MnRhSi2Y in No. 119
functional: r2SCAN
modulus of rigidity (G): 83.4 GPa
Young modulus: 208 GPa
Poisson's ratio σ: 0.24
crystal density: 6.14 g/cm³
bulk modulus B: 135 GPa
elastic anisotropy (universal index): 0.08